Simulation summary

| formula | space group | method | result |
|---|---|---|---|
| Ca2CdSb2 | Pnma | r2SCAN+rVV10 | unit cell volume (Z = 4) 585.2 Å³ |
| CuFeI2Cl2 | P1 | r2SCAN+U+rVV10 | unit cell volume (6 atoms) 178.6 Å³; volume per atom 29.77 Å³ |